With DFT (r2SCAN), we obtain for Ca2Ni4Ga3Sn (P-4m2) an energy above hull of 87 meV/atom, a cohesive energy of 3.88 eV/atom, a states at Fermi level of 0.54 per eV per atom, an unenhanced Sommerfeld coefficient of 12.7 mJ/(mol K²), a density of 6.20 g/cm³ and a formation energy with spin-orbit coupling of -0.421 eV/atom.
With DFT (r2SCAN), we obtain for monoclinic ZrPd8Ga2 intermetallic (C2/m, #12) an energy above hull of 75 meV/atom, a cohesive energy of 4.62 eV/atom, a states at Fermi level of 0.45 per eV per atom, an unenhanced Sommerfeld coefficient of 11.6 mJ/(mol K²) and a density of 10.68 g/cm³.
Calculations on rhombohedral ordered Mg0.5Hg0.5Se (R3m, #160) with r2SCAN+rVV10 yield a vibrational entropy (50 K) of 18.6 J/(mol K), a vibrational entropy (100 K) of 37.4 J/(mol K), a vibrational entropy (200 K) of 65.0 J/(mol K), a vibrational entropy (298 K) of 83.4 J/(mol K), a vibrational entropy (600 K) of 117.2 J/(mol K) and a vibrational entropy (1000 K) of 142.6 J/(mol K).
With DFT (r2SCAN), we obtain for Y3Ni4Sn4 (Immm) an energy above hull of 93 meV/atom, a cohesive energy of 4.53 eV/atom, a states at Fermi level of 0.66 per eV per atom, an unenhanced Sommerfeld coefficient of 17.2 mJ/(mol K²), a density of 7.16 g/cm³ and a formation energy with spin-orbit coupling of -0.529 eV/atom.
With DFT (r2SCAN), we obtain for VFe2Pt3 (P4/mmm) an energy above hull of 45 meV/atom, a cohesive energy of 5.61 eV/atom, a states at Fermi level of 0.49 per eV per atom, an unenhanced Sommerfeld coefficient of 6.90 mJ/(mol K²), a density of 14.87 g/cm³ and a formation energy with spin-orbit coupling of -0.427 eV/atom.
With DFT (r2SCAN), we obtain for Mg3NbRh4 (Pmmm) an energy above hull of 34 meV/atom, a cohesive energy of 4.75 eV/atom, a states at Fermi level of 0.38 per eV per atom, an unenhanced Sommerfeld coefficient of 7.12 mJ/(mol K²) and a density of 7.91 g/cm³.
With DFT (r2SCAN), we obtain for Y3AgZn3 (C2/m) an energy above hull of 68 meV/atom, a cohesive energy of 3.14 eV/atom, a states at Fermi level of 0.81 per eV per atom, an unenhanced Sommerfeld coefficient of 13.37 mJ/(mol K²) and a density of 6.00 g/cm³.
With DFT (r2SCAN), we obtain for orthorhombic Ca3CuAl4 intermetallic (Pmmn, #59) an energy above hull of 50 meV/atom, a cohesive energy of 3.34 eV/atom, a states at Fermi level of 0.46 per eV per atom, an unenhanced Sommerfeld coefficient of 8.72 mJ/(mol K²) and a density of 2.50 g/cm³.